Computed values

Task: estimate the optB86b-vdW result for SnSiP (P-3m1).
Answer: volume of the unit cell 272.2 Å³ and number of formula units Z 4

Q: What does r²SCAN+rVV10 give for Tl$_2$CaCdF$_6$ (Pmma)?
A: The unit cell volume is 331.0 Å³ and the number of formula units Z is 2.

Q: What does PET-OMAD-S (machine-learned potential) give for GeIn$_2$S$_4$ (I-4m2)?
A: The unit cell volume is 295.2 Å³ and the number of atoms in the cell is 14.

Task: estimate the HSE06+D3(BJ) result for BiSbTe$_2$S (P2/m).
Answer: unit cell volume 285.9 Å³ and number of formula units Z 2

Q: What does MS1 give for BaAg$_2$S$_2$ (I4/mmm)?
A: The conventional cell volume is 228.0 Å³, the number of atoms in the cell is 10 and the volume per atom is 22.80 Å³.

Task: estimate the r2SCAN result for RbMgZnF$_6$ (Imma).
Answer: unit cell volume (Z = 4) 528.8 Å³

Task: estimate the PET-MAD-S 1.6 (machine-learned potential) result for Li$_4$Br$_3$Cl (Pm-3m).
Answer: volume of the conventional unit cell 156.3 Å³ and number of formula units Z 1

Task: estimate the r²SCAN+rVV10 result for Cd$_2$Be$_3$Se$_4$S (P1).
Answer: conventional cell volume 1627 Å³ and number of formula units Z 8

Task: estimate the r2SCAN result for Y$_4$Ru$_3$Rh (P4/mmm).
Answer: conventional cell volume (Z = 1) 156.6 Å³

Task: estimate the r2SCAN result for Zr$_2$Ir$_3$CuSi$_4$ (P-4m2).
Answer: unit-cell volume (10 atoms) 155.2 Å³ and volume per atom 15.52 Å³

Task: estimate the PBEsol result for Na$_6$ZnGe$_2$ (C2/m).
Answer: volume of the conventional unit cell 443.6 Å³ and number of atoms in the cell 18

Task: estimate the r2SCAN result for Sc$_5$GeSeS$_4$ (C2/m).
Answer: cell volume V (Z = 2) 446.4 Å³ and volume per atom 20.29 Å³

Task: estimate the HSE06 result for BaTaO2N (P4/mmm).
Answer: volume of the unit cell (Z = 1) 68.45 Å³

Task: estimate the r2SCAN result for NiAsP (Cc).
Answer: cell volume 194.3 Å³ and number of atoms in the cell 12

Q: What does r²SCAN+rVV10 give for Cu$_2$ZnSiTe$_2$Se$_2$ (C2)?
A: The cell volume V is 375.0 Å³ and the number of formula units Z is 2.

Q: What does r2SCAN give for Rb2CaF4 (I4/mmm)?
A: The cell volume V is 274.3 Å³ and the number of atoms in the cell is 14.